First-principles data

SrPt2Zn2 (space group I4/mmm) | DFT (r2SCAN) | ħω_p 3.83 eV | vF,rms 5.62 ×10⁵ m/s | electrical resistivity times electron MFP 23.3 ×10⁻¹⁶ Ω m² | minimum plasma frequency 3.73 eV | maximum plasma frequency 3.88 eV | ρ × λ (best axis) 20.5 ×10⁻¹⁶ Ω m²
CuSiSO₂ (space group Pmc2₁) | HSE06+D3(BJ) | largest local spin magnetic moment μ_spin 0.559 Bohr magnetons
Fm-3m HfN(100)/I-4 BAsO₄(100) contact | r2SCAN+rVV10 with HSE06 band edges (remark: this method failed a lab check: a barrier's change between two metals on one substrate) | n-SBH 2.17 eV | p-SBH 4.57 eV
IrFe₅Si₂ (space group P-4m2) | DFT (r2SCAN) | resistivity–mean free path product along the worst axis 9.94 ×10⁻¹⁶ Ω m² | transport spin polarisation 48 %
FeCuSr₂O₃S (space group P4/nmm) | DFT (r2SCAN) | distance to the convex hull 0.0 meV/atom | E_coh per atom 5.07 eV/atom | D_calc 5.26 g/cm³
pyrargyrite Ag₃SbS₃, conduction electrons | r2SCAN + spin-orbit coupling (remark: The undoped crystal's own electrons and holes change the coefficient by 10 μV/K or more up to 10¹⁸ per cm³ at 900 K, and the second set's often at heavier doping and lower temperature too. Those values hang on the gap, and on giving electrons and holes the same relaxation time. r2SCAN usually makes a gap too narrow. HSE06 gives these bands a gap of 1.64 eV) | maximum power factor divided by relaxation time at room temperature with a Seebeck coefficient magnitude of at least 100 μV/K 11 ×10¹⁰ W/(m K² s)
Na₃B₃O₈H₄ (space group Cc), holes in the valence band | HSE06 + spin-orbit coupling (remark: The holes are so heavy that they may hop rather than move in bands, which the calculation assumes) | thermopower at 900 K for a doping level of 1e+18 cm⁻³ 847 uV/K | thermopower at 900 K for a doping level of 1e+19 cm⁻³ 648 uV/K | thermopower at 900 K for a doping level of 1e+20 cm⁻³ 450 uV/K | thermopower at 900 K for a doping level of 1e+21 cm⁻³ 249 uV/K
Zn₈Rh₂Ni (space group Immm) | DFT (r2SCAN) | Re(ε) at 633 nm -5.8 | Im(ε) at 633 nm 20
MgSiAsP (space group I2₁2₁2₁), at T = 600 K | DFT (r2SCAN) | phonon frequency at which cumulative κ_lat reaches 50% of the total 53 cm^-1 | phonon frequency at which cumulative κ_lat reaches 90% of the total 142 cm^-1
a-Sn–Ga–Hf–Si–O (21.4 at.% Sn, 6.9 at.% Ga, 3.4 at.% Hf, 2.8 at.% Si and 65.5 at.% O) | r2SCAN+rVV10 (remark: a learned potential made the glass; this method failed its lab check; its conductivities tend to be low) | κ at room temperature in the Allen-Feldman model 0.754 W/m·K | thermal diffusivity (300 K) 0.311 mm²/s
WTlF₆ (space group P-1) | hybrid DFT (HSE06) | magnitude of the largest W magnetic moment within atomic spheres 0.44 Bohr magnetons
amorphous Ta59Nb22Zr10Ga9 oxide | r2SCAN+rVV10 (remark: a learned potential made the glass) | Cahill-Pohl minimum thermal conductivity at room temperature 0.78 W/m·K | κ_min (Cahill-Pohl, high-T limit) 0.84 W/m·K | longitudinal sound velocity vl 4.13 km s⁻¹ | transverse sound speed cT 2.33 km s⁻¹